DFT results

r2SCAN predicts that rhombohedral Pd-Pt-Ag compound Pd₂PtAg (R3̄m, #166) has a mean-field ordering temperature of 162 K and a paramagnetic Curie–Weiss temperature of 162 K. GAM gives the (100) face of orthorhombic Al₃B₂As₅ (Imm2, #44) (t_film = 7.4 Å) a surface electron affinity (EA) of 4.39 eV. r2SCAN gives monoclinic Ta-Ni compound Ta₅Ni (C2/m, #12) a mean Ta Bader volume of 17.1 Å³ and a mean Ni Bader volume of 15.6 Å³. r2SCAN + spin-orbit coupling predicts that orthorhombic yttrium iron boride Y₂Fe₃B₆ (Cmmm, #65) has a μ_orb of Y (spins ∥ c) of -0.002 μB. r2SCAN+rVV10 predicts that cubic Ge₂ClF₃ (P2₁3, #198) has a density of 3.81 g cm⁻³, an energy above the lowest-energy combination of other phases of 33 meV atom⁻¹ and an energy of cohesion of 3.89 eV/atom. r2SCAN predicts that TiFeRuGe (F-43m) (at 600 K) has a median free path ℓ of the phonons that carry heat of 16 nm, a median group velocity of heat-carrying phonons of 3.1 km/s and a median heat-carrier lifetime of 5.4 ps. PET-OMAD-S (machine-learned potential) gives tetragonal La-Sn compound La₃Sn (I4/mmm, #139) a polycrystalline shear modulus in the Voigt-Reuss-Hill approximation of 17.92 GPa, a Young's modulus E in the Hill approximation of 47.40 GPa, an elastic stiffness coefficient c11 of 64.08 GPa, an elastic stiffness coefficient c12 of 49.87 GPa, an elastic stiffness coefficient c13 of 27.65 GPa and an elastic stiffness coefficient c33 of 65.29 GPa. PBEsol gives rhombohedral niobium molybdenum carbide NbMo₂C₂ (R3̄m, #166) an elastic stiffness coefficient c33 of 491.4 GPa, an elastic stiffness coefficient c44 of 96.21 GPa, a Poisson's ratio (Hill) of 0.304, an isotropic aggregate VP of 7.381 km/s, a speed of sound (shear waves, polycrystal) of 3.915 km/s and a Debye characteristic temperature from elastic data of 572.8 K. PBEsol gives tetragonal MoO₂ ((110) in-plane biaxial strain of -0.75%) a total magnetic moment per atom of 0.59 μ_B/atom. r2SCAN gives monoclinic yttrium nickel sulfide Y₄NiS₃ (P2/c, #13) a mean Y Bader volume of 15.6 Å³, a mean Ni Bader volume of 28.3 Å³ and a mean S Bader volume of 27.4 Å³. r2SCAN predicts that hexagonal Ga₄SiC₄ (P6₃mc, #186) has a calculated E_gap of 1.02 eV. r2SCAN gives trigonal Hf₃PtS₃Se₅ (P3m1, #156) an average electron effective mass of 0.58 m₀.